Simulation summary

| crystal | space group | method | result |
|---|---|---|---|
| Ga₄TeSe₂S | P3m1, No. 156 | PET-OMat-S+D3(BJ) (machine-learned potential) | volume of the unit cell 398.9 Å³; number of atoms in the cell 16 |
| zinc-blende copper(I) iodide | - | vdW-DF2 | volume of the unit cell 251.3 Å³; number of atoms in the cell 8; volume per atom 31.41 Å³ |
| ScBN₂ | Pmm2, No. 25 | rev-vdW-DF2 | volume of the unit cell 81.66 Å³; number of formula units Z 2 |
| barium pentatitanate | P2₁/c, No. 14 | r2SCAN+rVV10 | volume of the unit cell (68 atoms) 797.6 Å³; volume per atom 11.73 Å³ |
| CuPt | R3̄m, No. 166 | LDA | volume of the unit cell (hexagonal axes) 156.5 Å³; number of formula units Z 6 |
| BiBaNa | F4̄3m, No. 216 | r2SCAN | volume of the unit cell 518.1 Å³; number of atoms in the cell 12 |
| Sn₂SSe₃ | P6̄m2, No. 187 | PBE+D3(BJ) | volume of the unit cell 282.2 Å³; number of formula units Z 2; volume per atom 23.52 Å³ |
| Ni₂LiSi | Fm3̄m, No. 225 | PBEsol | volume of the unit cell 164.7 Å³; number of atoms in the cell 16 |